First-principles data

monoclinic Ac2Hg3O6 (C2/m, no. 12); DFT (r2SCAN); energy offset between the first and second valence bands: 0.02 eV
rutile HfO2 (P42/mnm); r2SCAN shifted to the HSE06 gap; refractive index for 589 nm light polarised normal to the c axis: 2.01; index of refraction along c at a wavelength of 589 nm: 2.12; vs experimental value: HfO2 (phase not stated): refractive index = 1.95 (infrared), refractive index = 2.08 (at 480 nm)
Y3Sc2Al3O12 garnet; DFT (r2SCAN); total magnetic moment per atom: 0.00 μ_B/atom
monoclinic Rb2Cd2TeSe2 (C2/m, no. 12); r2SCAN+rVV10; Te-site Vzz: 46.9 ×10²¹ V/m²; asymmetry parameter of the electric field gradient at Te: 0.42; Se-site Vzz: 7.82 ×10²¹ V/m²; asymmetry parameter of the electric field gradient at Se: 0.69